Q: What does r2SCAN meta-GGA give for FeLaCN (space group P4/nmm)?
A: The calculated electronic band gap is 0.00 eV.

Q: What does r2SCAN meta-GGA give for Pd3La2Ge3 (space group Pmmn)?
A: The color coordinate L* is 69, the CIELAB a* (+ red, − green) is 3, the b* is 2 and the C*_ab is 3.